formula	symmetry	method	result
Ca₂CuO₃	#71	r2SCAN0	volume of the unit cell (Z = 2) 147.5 Å³; volume per atom 12.29 Å³
V2B	I4/mcm	PET-OMat-S (machine-learned potential)	volume of the unit cell (Z = 4) 127.5 Å³
LaFeSi₃	#42	BEEF-vdW	volume of the unit cell 340.6 Å³; number of atoms in the cell 20; volume per atom 17.03 Å³
TiPd₅Si₄	#123	MACE-MPA-0 (machine-learned potential)	volume of the unit cell (10 atoms) 143.1 Å³
Tl₂Hg₃S₄	#5	r2SCAN+rVV10	volume of the unit cell (18 atoms) 468.7 Å³
hexagonal LiO	-	DFT (PBEsol)	volume of the unit cell (8 atoms) 63.93 Å³
C₈H₇Co₂O₆P	#9	r2SCAN+rVV10	volume of the unit cell (Z = 4) 919.7 Å³
Zr₂WHf₂C₅	#166	DFT (PBEsol)	volume of the unit cell (hexagonal axes) 716.1 Å³; number of formula units Z 6
Mg₂ZrPt₄Ge	#123	OFR2	volume of the unit cell (Z = 1) 128.3 Å³
TaCo15Al4	P4/mmm	DFT (PBE)	volume of the unit cell (Z = 1) 230.8 Å³; volume per atom 11.54 Å³
ScCrBC	#59	DFT (PBE)	volume of the unit cell 174.4 Å³; number of formula units Z 4
Fe₉Co₁₆Si₇	#225	r2SCAN meta-GGA	volume of the unit cell (128 atoms) 1413 Å³
VMoNi8	P4/m	HSEsol	volume of the unit cell 106.8 Å³; number of atoms in the cell 10; volume per atom 10.68 Å³
tetragonal Na3SbS4	P-421c	DFT (PBE)	volume of the unit cell 385.8 Å³; number of formula units Z 2; volume per atom 24.11 Å³
FeIrSi8	Cmmm	SevenNet-0 (machine-learned potential)	volume of the unit cell (Z = 2) 300.9 Å³
TiVCSi	P-3m1	rMS-RPBEl	volume of the unit cell (Z = 2) 96.91 Å³
double perovskite Ba₂CdWO₆	-	PET-OMAD-S+D3(BJ) (machine-learned potential)	volume of the unit cell (40 atoms) 566.9 Å³; volume per atom 14.17 Å³
W9In	P4/mmm	r2SCAN meta-GGA	volume of the unit cell 163.9 Å³; number of atoms in the cell 10; volume per atom 16.39 Å³
Zn₂In₂S₅	#160	DFT (PBE)	volume of the unit cell (hexagonal axes) 617.5 Å³; number of atoms in the cell 27; volume per atom 22.87 Å³
SrCaNH	#74	r2SCAN meta-GGA	volume of the unit cell 575.1 Å³; number of formula units Z 8; volume per atom 17.97 Å³
In8SnBi6	R-3	r2SCAN+rVV10	volume of the unit cell (hexagonal axes) 1407 Å³; number of atoms in the cell 45; volume per atom 31.26 Å³
gamma-CuBr	-	PET-MAD-S 1.6 (machine-learned potential)	volume of the unit cell 180.2 Å³; number of atoms in the cell 8
HgBe₂S₂Se	#160	r2SCAN meta-GGA	volume of the unit cell (hexagonal axes, Z = 3) 335.7 Å³
InGaN₂	#8	PET-MAD-S 1.6 (machine-learned potential)	volume of the unit cell (16 atoms) 213.9 Å³